Simulation summary

compound & symmetry & method & remark & result \\
\hline
C17H13F3O2S & P-1 & r2SCAN+rVV10 & - & formation energy relative to the convex hull 220 meV per atom; crystal binding energy relative to isolated atoms 5.11 eV/atom; volumetric mass density 1.50 g/cm³ \\
K4Tm3ScSe8 & R-3m & r2SCAN+rVV10 & - & formation energy relative to the convex hull 4 meV per atom; volumetric mass density 5.12 g/cm³ \\
CuCsPSe$_{3}$ & No. 14 & r2SCAN+rVV10 & - & formation energy relative to the convex hull 0.0 meV per atom; crystal binding energy relative to isolated atoms 3.40 eV/atom; volumetric mass density 4.62 g/cm³ \\
CoBa$_{2}$SbO$_{6}$ & No. 139 & r2SCAN+U & - & formation energy relative to the convex hull 10 meV per atom; volumetric mass density 6.85 g/cm³; ΔE$_{f}$ with SOC -2.254 eV/atom \\
La2Ag2O2TeSe & P4mm & DFT-r2SCAN & - & formation energy relative to the convex hull 3 meV per atom; crystal binding energy relative to isolated atoms 5.17 eV/atom; volumetric mass density 7.16 g/cm³; ΔE$_{f}$ with SOC -2.162 eV/atom \\
MgGeS3 & C2/m & r2SCAN+rVV10 & - & formation energy relative to the convex hull 88 meV per atom; crystal binding energy relative to isolated atoms 3.88 eV/atom; volumetric mass density 2.92 g/cm³ \\
NiPt(NH$_{3}$)$_{4}$(C$_{2}$O$_{4}$)$_{2}$·4H$_{2}$O & No. 23 & r2SCAN+U+rVV10 & - & formation energy relative to the convex hull 47 meV per atom; volumetric mass density 2.52 g/cm³; ΔE$_{f}$ with SOC -0.890 eV/atom \\
barium tin germanide BaSnGe & No. 156 & DFT-r2SCAN & - & formation energy relative to the convex hull 11 meV per atom; crystal binding energy relative to isolated atoms 3.71 eV/atom; volumetric mass density 5.69 g/cm³; ΔE$_{f}$ with SOC -0.652 eV/atom \\
neodymium zirconium titanium oxide Nd$_{4}$Zr$_{3}$TiO$_{14}$ & No. 166 & DFT-r2SCAN & 4f levels left out & formation energy relative to the convex hull 14 meV per atom; volumetric mass density 6.23 g/cm³ \\
copper molybdenum oxide Cu$_{2}$MoO$_{4}$ & No. 70 & DFT-r2SCAN & - & formation energy relative to the convex hull 52 meV per atom; crystal binding energy relative to isolated atoms 4.90 eV/atom; volumetric mass density 4.64 g/cm³ \\
scandium protactinium vanadium oxide ScPaVO$_{6}$ & No. 5 & DFT-r2SCAN & - & formation energy relative to the convex hull 76 meV per atom; crystal binding energy relative to isolated atoms 6.97 eV/atom; volumetric mass density 6.39 g/cm³; ΔE$_{f}$ with SOC -3.416 eV/atom \\
Cs2TlRuCl6 & Fm-3m & r2SCAN+rVV10 & - & formation energy relative to the convex hull 18 meV per atom; crystal binding energy relative to isolated atoms 3.41 eV/atom; volumetric mass density 4.32 g/cm³; ΔE$_{f}$ with SOC -1.542 eV/atom \\